YRhGe3 (I4mm) by r2SCAN -> permittivity at 633 nm (ε1) -1.4, permittivity at 633 nm (ε2) 26
Ba3Fe2WO9 (P-3m1), at 300 K by r2SCAN+U -> lattice thermal conductivity 4.6 W/(m K), isotopically pure lattice thermal conductivity 4.6 W/(m K), lattice thermal conductivity in 100 nm grains 3.5 W/(m K), lattice thermal diffusivity 1.8 mm²/s, isochoric heat capacity 2.56 MJ/(m³ K), heat capacity weighted anharmonic linewidth percent of frequency 2.2
rhombohedral PtMgO3 (R3c), T = 300 K by r2SCAN -> lattice thermal conductivity (a) 37 W/(m K), lattice thermal conductivity (b) 37 W/(m K), lattice thermal conductivity (c) 46 W/(m K)
Nb2Se9 (C2/c) by r2SCAN+rVV10 -> nearest neighbours (Se–Se) 2.32 Å, nearest neighbours (Nb–Se) 2.63 Å
tetragonal PtTiSr (P4/nmm), fixed SrHfPt cell by r2SCAN -> calculated band gap 0.00 eV
tetragonal Al8Ru (I4/mmm) by r2SCAN (remark: elastically unstable) -> elastic constant (C11) 122 GPa, elastic constant (C12) 135 GPa, elastic constant (C13) 85.0 GPa, elastic constant (C33) 178 GPa, elastic constant (C44) 28.1 GPa, elastic constant (C66) 64.0 GPa
rhombohedral HfNa2I6 (R-3) by r2SCAN shifted to the HSE06 gap with spin–orbit coupling -> onset of direct absorption at 1 per μm 2.87 eV, calculated onset above band gap 0.12 eV, onset of direct absorption at 10 per μm 3.12 eV, direct absorption at 589 nm 0.00 per μm, efficiency of an ideal solar cell 0.5 μm thick by direct absorption 6.1 %
hexagonal Lu2Se (10-12) surface (P63/mmc) by r2SCAN+rVV10 -> surface energy 1.18 J/m2
NbRh3In2 (P4/mmm) by HSE06 -> lowest optical phonon at the zone centre (negative if imaginary) 80.45 cm⁻¹
trigonal Hf5K4O12 (P-3m1) by r2SCAN -> energy above hull 0.0 meV/atom, cohesive energy 6.54 eV/atom, density 6.85 g/cm³, formation energy with spin-orbit coupling -3.234 eV/atom
monoclinic CoCe2K2O6 (C2/m) by r2SCAN+U -> mean electron effective mass 25.00 m_e
hexagonal NaCs5As2 (P63/mmc) by r2SCAN+rVV10 -> calculated band gap 0.22 eV